First-principles data

Within HSE, AgAu4Sn3Sr2 [P-4m2, no. 115] is found to have a cell volume V (Z = 1) of 247.4 Å³. Within rev-vdW-DF2, Pb3SSe2 [Immm, no. 71] is found to have a unit cell volume (12 atoms) of 354.4 Å³. Within GGA-PBE, InGaAlP3 [Cm] is found to have a unit cell volume (Z = 2) of 270.7 Å³. Within r2SCAN+rVV10, Cl6IrMg [C2, no. 5] is found to have a conventional cell volume (16 atoms) of 365.6 Å³. Hf2Os3W2 [I4/mmm, no. 139] was studied in r²SCAN, where its cell volume equals 229.6 Å³ and its number of formula units Z equals 2. Within mBEEF, Al2BInP4 [R3m, no. 160] is found to have a unit cell volume (hexagonal axes, 24 atoms) of 466.5 Å³. Within r2SCAN+rVV10, AuBaLiS2 [P2/c, no. 13] is found to have a volume of the unit cell (10 atoms) of 241.9 Å³ and a volume per atom of 24.19 Å³. Within r²SCAN, NaLiCdGeO4 [Pc] is found to have a volume of the unit cell of 207.2 Å³, a number of formula units Z of 2 and a volume per atom of 12.95 Å³. Nb3VWC5 [R3m] was studied in r²SCAN, where its unit-cell volume (hexagonal axes, Z = 3) equals 318.9 Å³. Within vdW-DF-cx, AsIn2PSe8 [P1, no. 1] is found to have a cell volume V (12 atoms) of 337.3 Å³. Within r2SCANh, LiRhS2 [R-3m, no. 166] is found to have a unit cell volume (hexagonal axes, Z = 3) of 190.0 Å³. Within r2SCAN+U, Cs2O12PdPu3 [R-3, no. 148] is found to have a conventional cell volume (hexagonal axes) of 959.6 Å³, a number of formula units Z of 3 and a volume per atom of 17.77 Å³.